r2SCAN+rVV10 run on ThCs2Cl6 in #164 finished: isochoric heat capacity (50 K) = 121.5 J/(mol K), isochoric heat capacity (100 K) = 173.7 J/(mol K), isochoric heat capacity (200 K) = 207.0 J/(mol K), isochoric heat capacity (298 K) = 216.0 J/(mol K), isochoric heat capacity (600 K) = 222.3 J/(mol K), isochoric heat capacity (1000 K) = 224.1 J/(mol K)
r2SCAN+rVV10 run on ordered In0.75Ga0.25Sb in #215 finished: isochoric heat capacity (50 K) = 21.8 J/(mol K), isochoric heat capacity (100 K) = 37.4 J/(mol K), isochoric heat capacity (200 K) = 46.0 J/(mol K), isochoric heat capacity (298 K) = 48.0 J/(mol K), isochoric heat capacity (600 K) = 49.4 J/(mol K), isochoric heat capacity (1000 K) = 49.8 J/(mol K)
DFT (r2SCAN) run on FeEu2H6 in #225 finished: isochoric heat capacity (50 K) = 33.3 J/(mol K), isochoric heat capacity (100 K) = 57.6 J/(mol K), isochoric heat capacity (200 K) = 80.1 J/(mol K), isochoric heat capacity (298 K) = 105.3 J/(mol K), isochoric heat capacity (600 K) = 163.8 J/(mol K), isochoric heat capacity (1000 K) = 196.2 J/(mol K)
DFT (r2SCAN) run on ZnIr5Mg2B2 in #127 finished: isochoric heat capacity (50 K) = 58 J/(mol K), isochoric heat capacity (100 K) = 128 J/(mol K), isochoric heat capacity (200 K) = 191 J/(mol K), isochoric heat capacity (298 K) = 217 J/(mol K), isochoric heat capacity (600 K) = 240 J/(mol K), isochoric heat capacity (1000 K) = 246 J/(mol K)
DFT (r2SCAN) run on AuBaO2 in #12 finished: isochoric heat capacity (50 K) = 31.2 J/(mol K), isochoric heat capacity (100 K) = 52.0 J/(mol K), isochoric heat capacity (200 K) = 75.2 J/(mol K), isochoric heat capacity (298 K) = 85.6 J/(mol K), isochoric heat capacity (600 K) = 95.6 J/(mol K), isochoric heat capacity (1000 K) = 98.4 J/(mol K)
r2SCAN+U run on Zn2MnP2O8 in #14 finished: isochoric heat capacity (50 K) = 42 J/(mol K), isochoric heat capacity (100 K) = 101 J/(mol K), isochoric heat capacity (200 K) = 177 J/(mol K), isochoric heat capacity (298 K) = 221 J/(mol K), isochoric heat capacity (600 K) = 285 J/(mol K), isochoric heat capacity (1000 K) = 308 J/(mol K)
DFT (r2SCAN) run on SnHf3O8 in #3 finished: isochoric heat capacity (50 K) = 35 J/(mol K), isochoric heat capacity (100 K) = 92 J/(mol K), isochoric heat capacity (200 K) = 180 J/(mol K), isochoric heat capacity (298 K) = 228 J/(mol K), isochoric heat capacity (600 K) = 277 J/(mol K), isochoric heat capacity (1000 K) = 290 J/(mol K)
DFT (r2SCAN) run on KAuI4O12 in #5 finished: isochoric heat capacity (50 K) = 103 J/(mol K), isochoric heat capacity (100 K) = 193 J/(mol K), isochoric heat capacity (200 K) = 293 J/(mol K), isochoric heat capacity (298 K) = 349 J/(mol K), isochoric heat capacity (600 K) = 416 J/(mol K), isochoric heat capacity (1000 K) = 436 J/(mol K)